Computed values

AgZnCr<sub>4</sub>Se<sub>8</sub> in F-43m | r2SCAN | on-site magnetic moment m_Ag -0.08 Bohr magnetons | on-site magnetic moment m_Cr 2.90 Bohr magnetons